DFT results

At the harmonic phonons (r²SCAN+rVV10, with PBEsol+U's Born charges) level, orthorhombic Cs$_2$MnTe$_2$ (Ibam) shows a ratio of the lowest phonon gap's upper edge to its lower (1 if there is no gap) by r2SCAN of 1.27, a zero-point energy by r2SCAN of 15.8 meV per atom, a vibrational entropy at 298 K by r2SCAN of 259.5 J/(mol K) and a harmonic heat capacity at 298 K by r2SCAN of 122.5 J/(mol K).
At the r²SCAN level, trigonal Ni$_2$PtSb$_6$ (P$\bar{3}$1m) shows an energy above hull of 40 meV/atom, a cohesive energy of 3.63 eV/atom, a states at Fermi level of 0.27 per eV per atom, an unenhanced Sommerfeld coefficient of 5.76 mJ/(mol K²), a density of 8.73 g/cm³ and a formation energy with spin-orbit coupling of -0.257 eV/atom.
According to r²SCAN, harmonic, at constant volume, Zr2MnFe3 (R-3m) has a harmonic heat capacity at 298 K by r2SCAN of 138.6 J/(mol K).
At the harmonic phonons in HSE06 (as a correction to r²SCAN's) level, tetragonal Ca$_2$CdZnS$_4$ (I$\bar{4}$2m) shows a vibrational entropy at 298 K by HSE06 of 262.4 J/(mol K), a harmonic heat capacity at 298 K by HSE06 of 184.0 J/(mol K), a ratio of the lowest phonon gap's upper edge to its lower (1 if there is no gap) by HSE06 of 1.08, a highest phonon at Γ without the LO shift by HSE06 of 292 cm⁻¹, a most imaginary phonon (negative, or 0 if there is none) by HSE06 of 0 cm⁻¹ and a lowest optical phonon at Γ (negative if imaginary) by HSE06 of 76 cm⁻¹.